First-principles data

Within rev-vdW-DF2, tetragonal Cd5ZrSc4 [P4/mmm, #123] (remark: doubtful: it includes the strain energy of another functional's geometry) is found to have a formation enthalpy of -0.27 eV/atom.
Within PET-MAD-S 1.6 (machine-learned potential), rhombohedral TaHf2N2 [R-3m, #166] is found to have a formation enthalpy of -1.24 eV/atom.
Within vdW-DF2, tetragonal WTi2B2 [P4/mbm, #127] is found to have a formation enthalpy of -0.52 eV/atom.
rock-salt indium(III) nitride was studied in GGA-PBEsol, where its formation enthalpy equals 0.16 eV/atom. When InN (P63mc) is measured, the formation enthalpy is -4.2 kcal/mol, or -0.0911 eV/atom (298 K).
orthorhombic Au5Ba6Sb [Immm, #71] was studied in r²SCAN, where its formation enthalpy equals -0.85 eV/atom.
orthorhombic HgSr4Si [Pmc2_1, #26] was studied in r²SCAN, where its formation enthalpy equals -0.40 eV/atom.
Within r²SCAN, HfZrC2 [P63/mmc] is found to have a formation enthalpy of -1.02 eV/atom.
tetragonal Mo5Si3 [I4/mcm] was studied in r²SCAN, where its formation enthalpy equals -0.40 eV/atom. Experiment gives it a formation enthalpy of -67 kcal/mol (T1 tetragonal).
Within SCAN+rVV10, SrIr3In2 [P6/mmm] (remark: doubtful: it includes the strain energy of another functional's geometry) is found to have a formation enthalpy of -0.15 eV/atom.
Within r²SCAN, tetragonal Ni4YGe2 [P4_2/mnm, #136] is found to have a formation enthalpy of -0.51 eV/atom.
Within r2SCAN+rVV10, monoclinic RuMnP4 [P2/m, #10] (remark: doubtful: it includes the strain energy of another functional's geometry) is found to have a formation enthalpy of -0.55 eV/atom.
Within r²SCAN, triclinic CrPm6Si2S14 [P1, #1] is found to have a formation enthalpy of -1.89 eV/atom.